Calculated properties

According to r²SCAN+rVV10, Y4O (C2/c) has a shortest Y–O bond length of 2.19 Å.
At the r2SCAN meta-GGA level, CsCrH3 (P63/mmc) shows a shortest Cr–H bond length of 1.88 Å and a shortest Cs–H bond length of 3.20 Å.
At the r²SCAN+rVV10 level, Tl3NbSe4 (Pmn21) shows a shortest Nb–Se bond length of 2.39 Å and a shortest Tl–Se bond length of 2.96 Å.
According to r2SCAN meta-GGA, CsCm2Ti2NbO10 (Cm) has a shortest Ti–O bond length of 1.68 Å, a shortest Nb–O bond length of 1.76 Å, a Cm–O nearest-neighbor distance of 2.36 Å and a shortest Cs–O bond length of 3.11 Å.